First-principles data

crystal; symmetry; method; result
rhombohedral ZnY8As3Te4; R-3m, rhombohedral; r²SCAN+rVV10; g(EF) 0.22 per eV per atom
tetragonal K2Cs2OCl2; I4/mmm, tetragonal; r²SCAN+rVV10; "hull distance 8 meV per atom; cohesive energy (E_coh) 3.12 eV per atom; ρ 3.19 g/cm^3"